Calculated properties

CoAl₂SeO₈ (Cmmm, orthorhombic) | r2SCAN meta-GGA | unit-cell volume: 213.7 Å³ | number of atoms in the cell: 24